## RbTiO(PO4) [Pna21], Gd on Rb's site, site 4a at 0.12 0.78 0.25
r2SCAN with HSE06 band edges results
remark: further charges may be stable
number of unpaired non-4f electrons (q = +2): 0.00
number of unpaired non-4f electrons (q = +1): 1
number of unpaired non-4f electrons (q = 0): 2

## Mg6TiO8 [Fm-3m], Tm on Mg's site
r2SCAN with HSE06 band edges results
remark: further charges may be stable
number of unpaired non-4f electrons (q = +1): 0.00
number of unpaired non-4f electrons (q = 0): 1

## Mg8B5N10I [Imma], Ho on Mg's site, site 8i at 0.2 0.25 0.03
r2SCAN with HSE06 band edges results
remark: further charges may be stable
number of unpaired non-4f electrons (q = +1): 0.00
number of unpaired non-4f electrons (q = 0): 1

## TlDySe2 [R-3m], interstitial Dy
r2SCAN+rVV10 with HSE06 band edges results
number of unpaired non-4f electrons (q = +3): 0.00
number of unpaired non-4f electrons (q = +2): 1
number of unpaired non-4f electrons (q = +1): 0.00
number of unpaired non-4f electrons (q = 0): 1
number of unpaired non-4f electrons (q = -1): 0.00

## KHfS$_2$F [#11], Pm$_\text{K}$ defect
r2SCAN with HSE06 band edges results
remark: further charges may be stable
number of unpaired non-4f electrons (q = +2): 0.00
number of unpaired non-4f electrons (q = +1): 1

## hexagonal Ga$_2$S$_3$, Sm$_\text{Ga}$ defect, site 6a at 0.01 0.33 0
r2SCAN with HSE06 band edges results
number of unpaired non-4f electrons (q = +1): 1
number of unpaired non-4f electrons (q = 0): 0.00
number of unpaired non-4f electrons (q = -2): 0.00

## rhombohedral LaOF, Tb$_\text{La}$ defect
r2SCAN with HSE06 band edges results
remark: further charges may be stable
number of unpaired non-4f electrons (q = +1): 1
number of unpaired non-4f electrons (q = 0): 0.00
number of unpaired non-4f electrons (q = -1): 1